Computed values

Task: estimate the DFT-PBEsol result for NiCu2Si [Fmmm].
Answer: cell volume V (Z = 4) 177.3 Å³ and volume per atom 11.08 Å³

Q: What does DFT-r2SCAN give for cubic CaF2?
A: The unit cell volume (12 atoms) is 162.0 Å³.

Task: estimate the r2SCAN+rVV10 result for BeGa2Te2 [I4_1/amd].
Answer: volume of the conventional unit cell (80 atoms) 2080 Å³

Task: estimate the DFT-HSE06 result for CaGa2O(BO3)2 [R32].
Answer: cell volume (hexagonal axes) 497.2 Å³ and number of formula units Z 3

Task: estimate the DFT-r2SCAN result for CoNi2Pd2 [I4/mmm].
Answer: cell volume (Z = 2) 124.5 Å³

Task: estimate the MACE-MPA-0 (machine-learned potential) result for ZnMoF6 [R-3].
Answer: conventional cell volume (hexagonal axes) 366.9 Å³ and number of atoms in the cell 24

Task: estimate the DFT-PBEsol result for SrPtAl4Si2 [P4/mmm].
Answer: cell volume V (Z = 1) 147.4 Å³

Q: What does DFT-r2SCAN give for AcPO4 [P6_222]?
A: The unit cell volume is 316.3 Å³ and the number of atoms in the cell is 18.

Task: estimate the DFT-HSE06 result for Mn2In [Cmcm] (remark: not the ground state; doubtful: it relaxed to a cell whose proportions differ from the given one's by over 8%).
Answer: conventional cell volume (12 atoms) 227.2 Å³ and volume per atom 18.94 Å³

Q: What does PET-OMat-S (machine-learned potential) give for TiIrRhAl [I-4m2]?
A: The unit cell volume (8 atoms) is 115.2 Å³ and the volume per atom is 14.39 Å³.

Q: What does DFT-PBEsol give for ordered Hf0.5Ti0.5O2 [I-4m2]?
A: The volume of the unit cell (12 atoms) is 151.5 Å³.

Q: What does DFT-r2SCAN give for half-Heusler LiInSn [F-43m]?
A: The volume of the unit cell (12 atoms) is 302.5 Å³ and the volume per atom is 25.21 Å³.

Task: estimate the DFT-r2SCAN result for Sc2CS [P63/mmc].
Answer: conventional cell volume (Z = 2) 122.8 Å³

Task: estimate the EAM (force field) result for TiAu8 [I4/mmm].
Answer: unit-cell volume 310.0 Å³ and number of atoms in the cell 18

Task: estimate the DFT-PBEsol result for Lu3CuSnSe7 [P6_3].
Answer: conventional cell volume 542.5 Å³ and number of formula units Z 2

Q: What does PET-OMat-S (machine-learned potential) give for CuFeSb [P4/nmm]?
A: The unit cell volume is 95.90 Å³, the number of formula units Z is 2 and the volume per atom is 15.98 Å³.